Simulation summary

monolayer MoTe$_{2}$–a-Si$_{0.6}$La$_{0.4}$O$_{1.8}$ interface; dielectric-dependent PBE0 (remark: a learned potential made the glass; this method failed its lab check); theoretical band gap of the dielectric 7.354 eV
amorphous Be0.6Nd0.4O1.2 on InP; dielectric-dependent PBE0 (remark: a learned potential made the glass; this method failed its lab check; 4f levels left out); theoretical band gap of the dielectric 6.015 eV
Si–a-Ti$_{0.9}$Al$_{0.1}$O$_{1.95}$ interface; dielectric-dependent PBE0 (remark: a learned potential made the glass; this method failed its lab check); theoretical band gap of the dielectric 4.754 eV
InGaAs$_{2}$–a-Be$_{0.8}$Hf$_{0.2}$O$_{1.2}$ interface; dielectric-dependent PBE0 (remark: a learned potential made the glass; this method failed its lab check); theoretical band gap of the dielectric 7.414 eV
Si–a-Y$_{2}$O$_{3}$ interface; dielectric-dependent PBE0 (remark: a learned potential made the glass; this method failed its lab check); theoretical band gap of the dielectric 5.463 eV
4H-SiC–a-Si$_{0.9}$Nb$_{0.1}$O$_{2.05}$ interface; dielectric-dependent PBE0 (remark: a learned potential made the glass); theoretical band gap of the dielectric 8.611 eV
amorphous Hf0.7Al0.3O1.85 on monolayer MoS2; dielectric-dependent PBE0 (remark: a learned potential made the glass; this method failed its lab check); theoretical band gap of the dielectric 6.376 eV
GaN–a-Al$_{0.7}$Sc$_{0.3}$O$_{1.29}$N$_{0.14}$ interface; dielectric-dependent PBE0 (remark: a learned potential made the glass); theoretical band gap of the dielectric 5.970 eV
4H-SiC–a-Ga$_{0.5}$Y$_{0.5}$O$_{0.91}$N$_{0.39}$ interface; dielectric-dependent PBE0 (remark: a learned potential made the glass); theoretical band gap of the dielectric 3.824 eV